crystal	space group	functional	unit-cell volume [Å³]	number of atoms in the cell
CsSmMnSe₃	#63	DFT (r2SCAN)	770.2	24